{"formula": "AgPtF5", "sg": "C2/c", "case": "(11-1) surface plane, Ag termination above F, from the bulk band edges", "xc": "r²SCAN", "VBM depth below vacuum [eV]": 6.7}
{"formula": "BaMnIrO6", "sg": "P312", "case": "(0001) surface plane, half a plane of Ba termination above 3 O, from the bulk band edges", "xc": "r2SCAN+U", "VBM depth below vacuum [eV]": 3.0}
{"formula": "Li2O", "sg": "I41/amd", "case": "(101) surface plane", "xc": "r²SCAN", "VBM depth below vacuum [eV]": 3.8}
{"formula": "Ni2TiO4", "sg": "Fd-3m", "case": "(100) surface plane, half a plane of Ni2O4 termination above Ti, from the bulk band edges", "xc": "HSE", "VBM depth below vacuum [eV]": 7.7}
{"formula": "CaCu2F9", "sg": "P321", "case": "(01-12) surface plane, CuF2 termination above F, from the bulk band edges", "xc": "HSE", "remark": "The electron affinity lies outside the usual range, so it may be wrong", "VBM depth below vacuum [eV]": 10.1}
{"formula": "KTb2CuS4", "sg": "Cmcm", "case": "(011) surface, ending in S over K and Tb, from the bulk band edges", "xc": "HSE", "remark": "4f levels left out", "VBM depth below vacuum [eV]": 4.7}
{"formula": "MnFeF5", "sg": "P21/c", "case": "(10-2) surface plane", "xc": "r2SCAN+U", "VBM depth below vacuum [eV]": 6.9}
{"formula": "GaAlBAs3", "sg": "Cm", "case": "(010) surface plane, 3.8 Å film", "xc": "WC", "VBM depth below vacuum [eV]": 5.2}
{"formula": "Ca2Si", "sg": "Fm-3m", "case": "(111) surface plane", "xc": "r²SCAN", "VBM depth below vacuum [eV]": 2.9}
{"formula": "SrYScTe4", "sg": "P2/m", "case": "(001) surface plane, half a plane of Sr termination above 2 Te, from the bulk band edges", "xc": "HSE", "VBM depth below vacuum [eV]": 2.8}
{"formula": "Ca2LaRuO6", "sg": "Pc", "case": "(10-1) surface, ending in O over O, O and Ca, from the bulk band edges", "xc": "HSE", "VBM depth below vacuum [eV]": 6.2}
{"formula": "ScIrS3", "sg": "R-3", "case": "(0001) surface", "xc": "r²SCAN", "VBM depth below vacuum [eV]": 6.3}
{"formula": "RbCrV2O7", "sg": "P2/c", "case": "(210) surface plane, 2 O termination above O, from the bulk band edges", "xc": "r2SCAN+U", "VBM depth below vacuum [eV]": 6.8}
{"formula": "ordered Ga0.2Al0.8P0.2As0.8", "sg": "Cm", "case": "(010) surface plane, 4.0 Å film", "xc": "HISS", "VBM depth below vacuum [eV]": 6.4}
{"formula": "CaYAgS3", "sg": "P21/m", "case": "(010) surface, 7.8 Å film", "xc": "r²SCAN", "VBM depth below vacuum [eV]": 5.4}
{"formula": "Rb2SrBr4", "sg": "Pbam", "case": "(110) surface plane", "xc": "r2SCAN+rVV10", "VBM depth below vacuum [eV]": 5.5}